At the DFT-r2SCAN level, naumannite (silver selenide) shows a C44 of 14.6 GPa, a C55 of 17.6 GPa and a C66 of 18.3 GPa.
According to DFT-r2SCAN, GdIr4B4 in P42/n has a C16 of 36.5 GPa.